DFT results

amorphous La0.6Al0.4O1.29N0.14 on 4H-SiC; r2SCAN (remark: a learned potential made the glass); insulator density 5.11 g/cm³; insulator's optical permittivity 3.82
AlBN2 in contact with GaN; r2SCAN (remark: a learned potential made the glass); insulator density 2.50 g/cm³; insulator's optical permittivity 3.81